Formula  Space group  System  Functional  Energy relative to the unstrained cell [meV/atom]  Uniaxial stress, positive in tension [GPa]
Zn$_4$NaAs$_3$  R$\bar{3}$m  +1.6% uniaxial strain along [11-20]  PET-OMat-S (machine-learned potential)  1.156  1.063
GaSc$_4$YN$_6$  P2/m  +1.5% uniaxial strain along [100]  SevenNet-l3i5 (machine-learned potential)  2.387  4.221